Calculated properties

With r2SCAN+rVV10, we obtain for rhombohedral InSe(0001) grown on tetragonal Ba3In2O6(001) a work of separation per unit area of 0.302 J/m2, a minimum atom–atom distance between film and substrate of 3.18 angstrom and a dipole-induced potential shift at the interface of 0.337 eV. Calculations on orthorhombic Ga2ScCa (space group Amm2, orthorhombic) with r²SCAN yield an unscreened Drude ħω_p of 2.64 eV, a lowest of the three principal unscreened plasma energies of 1.20 eV, a lowest plasmon frequency of 13.19 eV, a plasmonic quality factor −ε_1/ε_2 at 633 nm of 0.06, a solar energy absorption of an opaque layer of 47 % and a visible light transmittance of a 10 nm film of 30 %. Calculations on monoclinic SnPbS3 (space group C2/m, monoclinic) (with the lattice vectors of BaSnS3) with HSE yield a frequency of the lowest Γ-point optical mode (negative values denote imaginary frequencies) of -46.43 1/cm. Calculations on AgSbS (space group C2/m) (at 3 GPa) with PET-MAD-S 1.6+D3(BJ) (machine-learned potential) yield a frequency of the lowest Γ-point optical mode (negative values denote imaginary frequencies) of 41.14 1/cm. With PET-MAD-S 1.6 (machine-learned potential), we obtain for monoclinic Ga4Cu2As2Se3S (space group C2, monoclinic) an enthalpy of formation of -0.54 eV atom⁻¹. Calculations on the (001) face of orthorhombic GaSrH5 (space group Pnma, orthorhombic) (terminated by H (out of GaH3) over GaH2 (out of GaH3) and 2 H) with r²SCAN yield an occupied surface-state energy referenced to the valence band top of 0.72 eV and a direction-averaged surface stress (tensile positive) of 0.6 N/m. Calculations on tetragonal PaAsSe (space group I4/mmm, tetragonal) with r²SCAN yield an electronic density of states N(E_F) with SO coupling of 0.76 per eV per atom. Calculations on a neutral aluminum-site vacancy in rhombohedral Al7Cu2Ca3 (space group R-3m, rhombohedral) (18h site at (0.16, 0.84, 0.26), Al-rich conditions) with r²SCAN (remark: ends as Cu on Al's site beside a vacancy of Cu) yield an unrelaxed formation energy E_f of 1.70 eV and a ΔM_tot of 0.0 μ_B. With r2SCAN+rVV10, we obtain for Al2SbP (space group P-4m2) a band center ε_3p − E_VBM of occupied P states of -3.26 eV. Calculations on monoclinic Y6CP2Te3 (space group C2/m, monoclinic) with r²SCAN yield a plasma frequency ω_p of 3.23 eV, an rms Fermi velocity ⟨v_F²⟩^(1/2) of 5.47 ×10⁵ m/s, an interconnect figure of merit ρλ of 26.7 ×10⁻¹⁶ Ω m², a smallest intraband plasma frequency of 2.09 eV, a largest intraband plasma frequency of 3.71 eV and a product of bulk resistivity and mean free path (ρ_0λ) along the optimal axis of 20.7 ×10⁻¹⁶ Ω m². Calculations on tetragonal AlCrTi2 (space group P4/mmm, tetragonal) with r²SCAN yield a number of electrons in occupied 3d states per Ti atom of 2.9, a titanium 3d band centre (filled states only, Fermi level at zero) of -1.59 eV, a number of electrons in occupied 3d states per Cr atom of 5.2, a chromium 3d band centre (filled states only, Fermi level at zero) of -1.41 eV, a number of electrons in occupied 3p states per Al atom of 2.5 and an aluminum 3p band centre (filled states only, Fermi level at zero) of -2.68 eV. Calculations on CeAgF5 (space group C2/c) with r2SCAN shifted to the HSE06 gap yield a calculated absorption onset energy minus bandgap of 0.17 eV, a photon energy at which the direct absorption coefficient reaches 10 μm⁻¹ of 2.70 eV, an absorption coefficient at 589 nm from direct transitions of 0.00 per μm and a theoretical maximum power conversion efficiency of a 0.5 μm thick solar cell from direct absorption of 10.0 %. With r2SCAN + spin-orbit coupling, we obtain for holes in hexagonal perovskite Nb4Ba5O15 (remark: The holes are so heavy that they may hop rather than move in bands, which the calculation assumes) a (S²σ/τ)_max at T = 300 K of 16 ×10¹⁰ W/(m K² s), a (S²σ/τ)_max at T = 600 K of 23 ×10¹⁰ W/(m K² s) and a (S²σ/τ)_max at T = 900 K of 25 ×10¹⁰ W/(m K² s). With HSE, we obtain for tetragonal BeMgTe2 (space group I-42d, tetragonal) a calculated smallest valence-to-conduction band separation at the same k-point of 2.86 eV and a calculated band-gap energy (incl. SOC) of 2.57 eV. Calculations on tetragonal AlInRh4Sc2 (space group P4/mmm, tetragonal) with r²SCAN yield a mean atomic volume of 15.6 Å^3/atom. With HSE06 + spin-orbit coupling, we obtain for n-type carriers in monoclinic SrGeV2O8 (space group C2/c, monoclinic) a (S²σ/τ)_max at T = 300 K of 16 ×10¹⁰ W/(m K² s), a (S²σ/τ)_max at T = 600 K of 25 ×10¹⁰ W/(m K² s) and a (S²σ/τ)_max at T = 900 K of 26 ×10¹⁰ W/(m K² s). Calculations on substitutional fluorine on the tellurium site in tetragonal AlGaCu2Te4 (space group I-4, tetragonal) with r2SCAN+rVV10 with HSE06 band edges yield a number of unpaired electrons per defect of charge +1 of 0.00, a number of unpaired electrons per defect of charge 0 of 1 and a number of unpaired electrons per defect of charge -1 of 0.00. With r²SCAN, we obtain for orthorhombic GaZn2O2N (space group Cmc2_1, orthorhombic) (remark: signs depend on the cell's orientation) a piezoelectric strain coefficient d15 of 8.4 pC/N, a piezoelectric strain coefficient d24 of 7.4 pC/N, a piezoelectric strain coefficient d31 of 3.5 pC/N, a piezoelectric strain coefficient d32 of 3.0 pC/N and a piezoelectric strain coefficient d33 of -5.6 pC/N. Calculations on substitutional tin on the indium site (site 3 of 5) in monoclinic In5P2Sb3 (space group Cm, monoclinic) (sublattice concentration 1/15) with r2SCAN+rVV10 (remark: doubtful) yield a substitution energy E_sub of 0.93 eV. Calculations on orthorhombic VTbO3 (space group Pnma, orthorhombic) with r2SCAN+U yield a mass density of 7.58 g/cm3 and a decomposition energy ΔE_d (compound minus competing phases) of -68 meV per atom. With r²SCAN, we obtain for orthorhombic PtCdPb2O6 (space group Cmmm, orthorhombic) a Re(ε) at 633 nm of 4.9 and an optical dielectric constant (imaginary part, 633 nm) of 4.2. With r²SCAN, we obtain for the (210) face of orthorhombic metaboric acid (space group Pca2_1, orthorhombic) a γ_surf of 0.26 J/m2. With LDA, we obtain for monoclinic Al2SiGeTe6 (space group Cm, monoclinic) a mean atomic volume of 28.4 Å^3/atom. With r²SCAN, we obtain for tetragonal Pu2CePN5 (space group I4/mcm, tetragonal) a ⟨V_Bader⟩(Ce) of 17.3 Å3, a ⟨V_Bader⟩(Pu) of 16.1 Å3, a ⟨V_Bader⟩(P) of 3.5 Å3 and a ⟨V_Bader⟩(N) of 12.7 Å3.